Simulation summary

[r2SCAN meta-GGA] Zn2SiO4 (I-42d): stiffness coefficient c11 = 186 GPa, stiffness coefficient c12 = 130 GPa, stiffness coefficient c13 = 130 GPa, stiffness coefficient c33 = 192 GPa, stiffness coefficient c44 = 71.9 GPa, stiffness coefficient c66 = 51.3 GPa
[r2SCAN meta-GGA] cubic PtCa16S15 (Im-3m, #229): volume per atom = 23.2 Å^3/atom
[r2SCAN meta-GGA] orthorhombic SnAuPdRh (Pmmm, #47): electric field gradient (EFG) V_zz at rhodium nuclei = -7.72 ×10²¹ V/m², electric field gradient asymmetry η at the rhodium nucleus = 0.05, electric field gradient (EFG) V_zz at palladium nuclei = -7.86 ×10²¹ V/m², electric field gradient asymmetry η at the palladium nucleus = 0.19, unsigned quadrupole coupling constant (QCC) of Pd = 125 MHz, highest nuclear quadrupole resonance frequency of palladium = 37.3 MHz
[DFT (PBEsol)] β-cristobalite SiO2 (I-42d, #122), biaxially strained by +3% in the (110) plane: lowest optical phonon frequency at Γ (imaginary shown as negative) = 104.1 cm^-1